Simulation summary

MACE-MPA-0 (machine-learned potential) predicts that γ-TiAl in P4/mmm (at 5 GPa) has a lowest optical phonon at the zone centre (negative if imaginary) of 244.8 cm⁻¹.
PBEsol gives TiMo2CN2 in P-6m2 a lowest optical phonon at the zone centre (negative if imaginary) of 190.5 cm⁻¹, a resistivity from phonons at 300 K (in the basal plane) of 19.59 μΩ cm, a resistivity from phonons at 300 K (along c) of 112.1 μΩ cm, an electron-phonon coupling constant λ of 0.249 and an electrons' mean free path at 300 K of 9.125 nm.
PBEsol predicts that L12 LaPd3 in Pm-3m has a lowest optical phonon at the zone centre (negative if imaginary) of 102.7 cm⁻¹, an electron-phonon coupling constant λ of 0.119 and an electrons' mean free path at 300 K of 26.66 nm.
r2SCAN predicts that Ni2AsBr in P-4m2 has a lowest optical phonon at the zone centre (negative if imaginary) of 100.1 cm⁻¹.
SevenNet-0 (machine-learned potential) gives TaRuAl2 in I-4m2 a lowest optical phonon at the zone centre (negative if imaginary) of 100.0 cm⁻¹.
PET-OMAD-S (machine-learned potential) predicts that zinc-blende aluminium arsenide (uniaxial ε_[001] = +1.6%, ε⊥ = 0) has a lowest optical phonon at the zone centre (negative if imaginary) of 342.6 cm⁻¹.
PBEsol gives TaRhCo2 in P4/mmm a lowest optical phonon at the zone centre (negative if imaginary) of 139.0 cm⁻¹, a resistivity from phonons at 300 K (in the basal plane) of 11.38 μΩ cm, a resistivity from phonons at 300 K (along c) of 10.35 μΩ cm, an electron-phonon coupling constant λ of 0.198 and an electrons' mean free path at 300 K of 10.40 nm.
MACE-MPA-0 (machine-learned potential) gives Ti3CN2 in P-3m1 a lowest optical phonon at the zone centre (negative if imaginary) of 120.5 cm⁻¹.